Calculated properties

At the PBEsol+D3(BJ) level, Al2PBi (I-42d) shows a unit cell volume (16 atoms) of 395.1 Å³. According to DFT (r2SCAN), CuZrF6 (R-3) has a conventional cell volume (hexagonal axes, 24 atoms) of 335.9 Å³. At the DFT (r2SCAN) level, Pd2PtCu (Cmmm) shows a unit cell volume (Z = 2) of 114.1 Å³. At the PET-OMat-S (machine-learned potential) level, La2FeAlO6 (P4/mmm) shows a unit-cell volume of 113.2 Å³, a number of atoms in the cell of 10 and a volume per atom of 11.32 Å³. According to r²SCAN+rVV10, Rb4CePm3S8 (R-3m) has a volume of the conventional unit cell (hexagonal axes, Z = 3) of 1384 Å³ and a volume per atom of 28.84 Å³. According to DFT (r2SCAN), Co10Ge3O16 (R-3m) has a volume of the conventional unit cell (hexagonal axes) of 878.7 Å³ and a number of formula units Z of 3. According to optB86b-vdW, L12 HfPt3 (Pm-3m) has a cell volume V (Z = 1) of 64.42 Å³ and a volume per atom of 16.10 Å³. At the PET-OMat-S (machine-learned potential) level, LaMnSb2 (P4/nmm) shows a volume of the unit cell of 208.8 Å³, a number of atoms in the cell of 8 and a volume per atom of 26.10 Å³. At the DFT (PBEsol) level, V5Si (Cmmm) shows a conventional cell volume (Z = 2) of 153.2 Å³. At the DFT (r2SCAN) level, BaAlBO4 (R3) shows a volume of the unit cell (hexagonal axes) of 283.5 Å³ and a number of atoms in the cell of 21. At the MACE-MPA-0+D3(BJ) (machine-learned potential) level, CsTlPdSe2 (Imm2) shows a cell volume (Z = 2) of 298.6 Å³. At the DFT (PBEsol) level, TaZn7 (Fm-3m) shows a unit cell volume of 466.7 Å³ and a number of atoms in the cell of 32. At the DFT (PBEsol) level, TaTi6Nb5Al12 (I4mm) shows a conventional cell volume (Z = 2) of 772.8 Å³. According to DFT (r2SCAN), BaCu2S2 (P-3m1) has a volume of the conventional unit cell of 100.3 Å³ and a number of atoms in the cell of 5. According to r²SCAN+rVV10, KAlTe2 (I4/mcm) has a cell volume V of 507.2 Å³, a number of formula units Z of 4 and a volume per atom of 31.70 Å³. According to r²SCAN+rVV10, Sr3Ce2ThBi6 (C2/m) has a conventional cell volume of 871.7 Å³ and a number of atoms in the cell of 24. At the hybrid DFT (HSE06) level, MgH2CdO2Cl2 (P3m1) shows a unit cell volume of 115.1 Å³ and a number of atoms in the cell of 8. At the MACE-MPA-0 (machine-learned potential) level, Ag7AuGa2Sb (Cm) shows a volume of the conventional unit cell (22 atoms) of 406.3 Å³. At the DFT (r2SCAN) level, Mn2Co3NiGe2 (I-42d) shows a conventional cell volume of 376.0 Å³ and a number of formula units Z of 4. According to DFT (r2SCAN), NiMn2N2 (I4/mmm) has a unit cell volume (10 atoms) of 97.20 Å³ and a volume per atom of 9.720 Å³. According to PET-OMat-S (machine-learned potential), La2Ru3Pt3B4 (P6/mmm) has a volume of the conventional unit cell of 170.4 Å³ and a number of atoms in the cell of 12. According to DFT (r2SCAN), ThMo2O8 (P4/mcc) has a volume of the conventional unit cell (44 atoms) of 818.8 Å³ and a volume per atom of 18.61 Å³. At the DFT (r2SCAN) level, YS2 (P21/c) shows a unit cell volume of 242.5 Å³ and a number of formula units Z of 4. At the DFT (PBEsol) level, CsAuF4 (Immm) shows a unit cell volume of 459.0 Å³, a number of atoms in the cell of 24 and a volume per atom of 19.13 Å³. According to r²SCAN+rVV10, Mg3In (P63/mmc) has a cell volume (8 atoms) of 176.2 Å³. According to DFT (r2SCAN), Cs4Hf3O7(O2) (P21/m) has a unit cell volume (32 atoms) of 625.9 Å³. According to DFT (PBEsol), HfZrN2 (P-6m2) has a unit-cell volume of 46.27 Å³, a number of formula units Z of 1 and a volume per atom of 11.57 Å³. At the MACE-MPA-0 (machine-learned potential) level, LaY3Sb3Bi (Immm) shows a cell volume V (Z = 2) of 508.9 Å³. At the DFT (r2SCAN) level, Na3Sr2Ca2In3O10 (C2/m) shows a unit cell volume (40 atoms) of 541.2 Å³ and a volume per atom of 13.53 Å³. At the DFT (PBE) level, GeSiO4 (P21/c) shows a cell volume of 106.4 Å³ and a number of formula units Z of 2. According to r²SCAN+D3(BJ), 3R-WS2 has a volume of the unit cell (hexagonal axes, Z = 3) of 161.7 Å³. At the DFT (PBE) level, TiWTe8 (P422) shows a cell volume V (Z = 1) of 298.0 Å³.